First-principles data

D03 CoFe₃(110) surface in #225, slab: large by RPBE → adsorption energy of N by RPBE -0.72 eV
LaPaC2 in R-3m, (10-14) surface by RPBE → adsorption energy of N by RPBE -1.15 eV